DFT results

At the the study of a defect (r2SCAN, along one configuration coordinate) level, Tl at the Pb position (TlPb) in O₂₄Pb₈Ti₃Zr₅ [Pm] shows a full width at half height of the defect luminescence band at 300 K of 0.61 eV and a defect Huang-Rhys factor S of 23.7.

According to the study of a defect (r2SCAN, along one configuration coordinate), As at the S position (AsS) in ordered Cd₀.₈Zn₀.₂S [R3m] has a full width at half height of the defect luminescence band at 300 K of 0.35 eV and a defect Huang-Rhys factor S of 15.5.

According to the study of a defect (r2SCAN, along one configuration coordinate), N at the O position (NO) in high-temperature barium metasilicate has a full width at half height of the defect luminescence band at 300 K of 0.76 eV and a defect Huang-Rhys factor S of 15.9.

At the the study of a defect (r2SCAN, along one configuration coordinate) level, Al at the Ti position (AlTi) in n = 3 Ruddlesden–Popper O₁₀Sr₄Ti₃ shows a full width at half height of the defect luminescence band at 300 K of 0.69 eV and a defect Huang-Rhys factor S of 19.8.